Simulation summary

GaNbS2 (P-6m2) / r²SCAN / average QTAIM atomic volume of Ga 19.3 Å3 / average QTAIM atomic volume of Nb 13.3 Å3 / average QTAIM atomic volume of S 20.7 Å3
Ba1 O8 P2 Zn2 (No. 14) / r²SCAN / average QTAIM atomic volume of Ba 25.5 Å3 / average QTAIM atomic volume of Zn 10.9 Å3 / average QTAIM atomic volume of P 2.8 Å3 / average QTAIM atomic volume of O 16.9 Å3
Ho3 Os4 Si13 (No. 223) / r²SCAN / average QTAIM atomic volume of Ho 15.4 Å3 / average QTAIM atomic volume of Os 22.1 Å3 / average QTAIM atomic volume of Si 15.5 Å3
C13H8I2O (No. 37) / r²SCAN+rVV10 / average QTAIM atomic volume of C 10.5 Å3 / average QTAIM atomic volume of H 5.9 Å3 / average QTAIM atomic volume of O 17.4 Å3 / average QTAIM atomic volume of I 47.8 Å3
Fr1 Po2 Sc1 (No. 194) / r²SCAN+rVV10 / average QTAIM atomic volume of Fr 43.5 Å3 / average QTAIM atomic volume of Sc 12.9 Å3 / average QTAIM atomic volume of Po 49.4 Å3
Ga2 Pd1 Rh1 Sr1 (No. 129) / r²SCAN / average QTAIM atomic volume of Sr 18.0 Å3 / average QTAIM atomic volume of Rh 24.2 Å3 / average QTAIM atomic volume of Pd 21.7 Å3 / average QTAIM atomic volume of Ga 16.6 Å3
C6H12N6O10Zn (No. 2) / r²SCAN+rVV10 / average QTAIM atomic volume of Zn 9.0 Å3 / average QTAIM atomic volume of C 8.6 Å3 / average QTAIM atomic volume of O 15.8 Å3 / average QTAIM atomic volume of N 10.4 Å3 / average QTAIM atomic volume of H 2.9 Å3
As2 Ge2 O7 (No. 2) / r²SCAN / average QTAIM atomic volume of Ge 7.8 Å3 / average QTAIM atomic volume of As 17.9 Å3 / average QTAIM atomic volume of O 16.5 Å3
In2 Sb1 Sn1 Te4 (No. 10) / r²SCAN+rVV10 / average QTAIM atomic volume of In 24.3 Å3 / average QTAIM atomic volume of Sn 25.3 Å3 / average QTAIM atomic volume of Sb 27.0 Å3 / average QTAIM atomic volume of Te 36.4 Å3
As1 La7 P5 (No. 63) / r²SCAN+rVV10 / average QTAIM atomic volume of La 24.6 Å3 / average QTAIM atomic volume of As 39.6 Å3 / average QTAIM atomic volume of P 32.3 Å3
RbLi2PbF5 (P4/mmm) / r²SCAN / average QTAIM atomic volume of Rb 22.8 Å3 / average QTAIM atomic volume of Li 3.1 Å3 / average QTAIM atomic volume of Pb 20.2 Å3 / average QTAIM atomic volume of F 15.1 Å3
BaZn4Ga2 (Cmmm) / r²SCAN / average QTAIM atomic volume of Ba 25.8 Å3 / average QTAIM atomic volume of Zn 17.3 Å3 / average QTAIM atomic volume of Ga 21.3 Å3
SrAl2Sn2 (I4/mmm) / r²SCAN / average QTAIM atomic volume of Sr 21.4 Å3 / average QTAIM atomic volume of Al 19.3 Å3 / average QTAIM atomic volume of Sn 36.1 Å3
strontium magnesium molybdenum oxide (No. 12) / r²SCAN / average QTAIM atomic volume of Sr 15.8 Å3 / average QTAIM atomic volume of Mg 4.4 Å3 / average QTAIM atomic volume of Mo 8.2 Å3 / average QTAIM atomic volume of O 13.2 Å3
Au5 Cu2 In1 (No. 139) / r²SCAN / average QTAIM atomic volume of Cu 12.1 Å3 / average QTAIM atomic volume of Au 18.6 Å3 / average QTAIM atomic volume of In 15.3 Å3
Na1 O2 S1 (No. 13) / r²SCAN / average QTAIM atomic volume of Na 8.6 Å3 / average QTAIM atomic volume of S 16.2 Å3 / average QTAIM atomic volume of O 17.2 Å3
MgAg9Ga2 (P4/mmm) / r²SCAN / average QTAIM atomic volume of Mg 6.2 Å3 / average QTAIM atomic volume of Ag 18.6 Å3 / average QTAIM atomic volume of Ga 15.7 Å3
Ag1 Cu1 O6 V2 (No. 15) / r²SCAN / average QTAIM atomic volume of Ag 17.5 Å3 / average QTAIM atomic volume of Cu 12.9 Å3 / average QTAIM atomic volume of V 7.8 Å3 / average QTAIM atomic volume of O 15.1 Å3
Co1 La3 Si2 (No. 62) / r²SCAN / average QTAIM atomic volume of La 25.1 Å3 / average QTAIM atomic volume of Co 18.3 Å3 / average QTAIM atomic volume of Si 29.6 Å3
As2 Cu1 Sn1 (No. 122) / r²SCAN / average QTAIM atomic volume of Cu 15.8 Å3 / average QTAIM atomic volume of Sn 25.0 Å3 / average QTAIM atomic volume of As 27.2 Å3
CsAg3SeS (P3m1) / r²SCAN+rVV10 / average QTAIM atomic volume of Cs 38.3 Å3 / average QTAIM atomic volume of Ag 26.7 Å3 / average QTAIM atomic volume of Se 33.2 Å3 / average QTAIM atomic volume of S 29.3 Å3
Ga1 Re4 Ti5 (No. 123) / r²SCAN / average QTAIM atomic volume of Ti 9.4 Å3 / average QTAIM atomic volume of Re 21.4 Å3 / average QTAIM atomic volume of Ga 18.7 Å3
C1 Cu3 Zr3 (No. 227) / r²SCAN / average QTAIM atomic volume of Zr 14.5 Å3 / average QTAIM atomic volume of Cu 16.2 Å3 / average QTAIM atomic volume of C 14.4 Å3
Rh3 Ta1 (No. 166) / r²SCAN / average QTAIM atomic volume of Ta 12.2 Å3 / average QTAIM atomic volume of Rh 15.2 Å3
C11H14O5 (No. 4) / r²SCAN+rVV10 / average QTAIM atomic volume of C 9.0 Å3 / average QTAIM atomic volume of H 5.6 Å3 / average QTAIM atomic volume of O 15.1 Å3
BaLa2(TeO6)(O2) (P-1) / r²SCAN / average QTAIM atomic volume of Ba 26.7 Å3 / average QTAIM atomic volume of La 19.8 Å3 / average QTAIM atomic volume of Te 8.4 Å3 / average QTAIM atomic volume of O 16.8 Å3
NiCrSbO6 (P42nm) / r²SCAN+U / average QTAIM atomic volume of Ni 8.2 Å3 / average QTAIM atomic volume of Cr 6.5 Å3 / average QTAIM atomic volume of Sb 8.9 Å3 / average QTAIM atomic volume of O 11.5 Å3
TaRuPt2 (I4/mmm) / r²SCAN / average QTAIM atomic volume of Ta 12.0 Å3 / average QTAIM atomic volume of Ru 14.8 Å3 / average QTAIM atomic volume of Pt 17.1 Å3
Cu2 Sc1 Zn2 (No. 139) / r²SCAN / average QTAIM atomic volume of Sc 11.9 Å3 / average QTAIM atomic volume of Cu 17.4 Å3 / average QTAIM atomic volume of Zn 14.8 Å3
Co1 Fe6 Rh1 (No. 65) / r²SCAN / average QTAIM atomic volume of Fe 11.3 Å3 / average QTAIM atomic volume of Co 12.1 Å3 / average QTAIM atomic volume of Rh 16.4 Å3
Cr1 O6 V2 (No. 2) / r²SCAN+U / average QTAIM atomic volume of Cr 7.9 Å3 / average QTAIM atomic volume of V 7.6 Å3 / average QTAIM atomic volume of O 15.1 Å3
Ir1 Ni4 Pd1 (No. 123) / r²SCAN / average QTAIM atomic volume of Ni 10.6 Å3 / average QTAIM atomic volume of Ir 15.3 Å3 / average QTAIM atomic volume of Pd 14.5 Å3